Simulation summary

At the r2SCAN+rVV10 level, La4IrAsTe2 [P2/m] shows a shortest La–Ir bond length of 2.79 Å, a shortest La–As bond length of 3.01 Å and a shortest La–Te bond length of 3.24 Å.
According to r²SCAN, ScFe6Sn6 [No. 191] has a minimum Fe–Fe interatomic distance of 2.68 Å, a shortest Fe–Sn bond length of 2.69 Å and a shortest Sc–Sn bond length of 2.95 Å.